At the r²SCAN level, CaAl2SiO6 [#14] shows an electron mass (at 27° from the normal to the ab plane) of 0.44 m_e, an electron mass (along b) of 0.46 m_e and an electron mass (at 2° from [10−1]) of 0.49 m_e.
According to r²SCAN, La2SiO4(CN2) [P21/c] has an electron mass (at 21° from a) of 22 m_e, an electron mass (along b) of 23 m_e and an electron mass (at 21° from the normal to the ab plane) of 30 m_e.
At the r2SCAN+rVV10 level, Ag2U3S8 [C2/m] shows an electron mass (along b) of 0.26 m_e, an electron mass (at 3° from the normal to the ab plane) of 5.1 m_e and an electron mass (at 3° from a) of 10 m_e.
At the r²SCAN level, Na2Ni2PaS4 [#12] shows an electron mass (along b) of 0.81 m_e, an electron mass (at 14° from [101]) of 6.0 m_e and an electron mass (at 23° from [10−1]) of 12 m_e.
According to r²SCAN, EuPaO4 [#166] has an electron mass (in the ab plane) of 9.4 m_e and an electron mass (along c) of 7.5 m_e.
At the r2SCAN+rVV10 level, K3USn2Te6 [#12] shows an electron mass (along b) of 2.6 m_e, an electron mass (along a) of 3.3 m_e and an electron mass (normal to the ab plane) of 32 m_e.
At the r2SCAN+rVV10 level, TlIBr [I4/mmm] shows an electron mass (in the ab plane) of 1.9 m_e and an electron mass (along c) of 0.35 m_e.
According to r2SCAN+rVV10, Sr2MgBi2 [#36] has an electron mass (along a) of 0.13 m_e, an electron mass (along c) of 0.31 m_e and an electron mass (along b) of 0.37 m_e.
According to r²SCAN, Gd2Ge2O7 (gadolinium pyrogermanate) [#1] has an electron mass (at 22° from [1−11]) of 2.6 m_e, an electron mass (at 19° from [111]) of 2.9 m_e and an electron mass (at 13° from [10−1]) of 3.3 m_e.
According to r2SCAN+rVV10, Cs2SeS [#14] has an electron mass (at 3° from a) of 1.3 m_e, an electron mass (along b) of 4.5 m_e and an electron mass (at 3° from the normal to the ab plane) of 9.4 m_e.
At the r²SCAN level, HgZnS2 [#31] shows an electron mass (along a) of 0.13 m_e, an electron mass (along b) of 0.13 m_e and an electron mass (along c) of 0.15 m_e.
At the r²SCAN level, SrGeO2S [Cmcm] shows an electron mass (along c) of 0.32 m_e, an electron mass (along b) of 0.44 m_e and an electron mass (along a) of 0.64 m_e.
According to r²SCAN, NiFeS4 [#14] has an electron mass (along b) of 1.2 m_e, an electron mass (at 20° from [101]) of 1.2 m_e and an electron mass (at 20° from [10−1]) of 1.6 m_e.
According to r²SCAN, NaAlH4 (sodium alanate) [#63] has an electron mass (along c) of 0.74 m_e, an electron mass (along b) of 0.94 m_e and an electron mass (along a) of 1.2 m_e.
At the r2SCAN+rVV10 level, CaSb2S4 [C2] shows an electron mass (along b) of 0.40 m_e, an electron mass (at 5° from a) of 1.1 m_e and an electron mass (at 5° from the normal to the ab plane) of 2.1 m_e.
According to r²SCAN, Ag4GeO5 [#79] has an electron mass (in the ab plane) of 0.29 m_e and an electron mass (along c) of 2.6 m_e.